First-principles data

formula	space group	case	method	remark	result	experimental value
HgGeMoBr6	P-1	-	r2SCAN+rVV10	-	ρ 5.26 g/cc; signed distance to the hull of all other phases (positive above) 37 meV per atom; cohesive energy (E$_{coh}$) 2.80 eV/atom	-
SrLa$_2$RuO$_6$	R$\bar{3}$, No. 148	-	r2SCAN+D3(BJ)	-	maximum spin magnetic moment on a single atom 1.340 Bohr magnetons	-
CrCd$_3$	Pm$\bar{3}$m, No. 221	-	r2SCAN+SOC	not the ground state	magnetic moment 1.02 Bohr magnetons per atom	-
Bi$_2$CdO$_4$	C2/m, No. 12	-	r2SCAN+D4	-	ρ 8.57 g/cc; signed distance to the hull of all other phases (positive above) 17 meV per atom	-
Cr	Pm-3n	no spin	r²SCAN	-	ρ 7.54 g/cc; cohesive energy (E$_{coh}$) 3.13 eV/atom; density of states at the Fermi energy 0.457 per eV per atom	Cr (Cr3Si type, Pm-3n): density = 7.152 g/cm³; Cr (Im-3m): cohesive energy = 4.12 eV per atom (sublimation energy)
BiMnSnO6	P42nm	(100) surface, ending in O over 2 O, BiMnSn, 2 O, O, O and 2 O	r²SCAN	-	E$_{surf}$ 0.96 J/m^2	-
GaAs	-	Te$_{\mathrm{As}}$ defect	r2SCAN with HSE06 band edges	further charges may be stable	(+/0) level's depth below the conduction band minimum 0.01 eV	GaAs (zincblende, F-43m): defect level below the conduction band = 0.0058 eV (for Te, donor)
Ca3Si2N2	P21/m	-	r²SCAN	-	density of states at the Fermi level 0.14 per eV per atom	-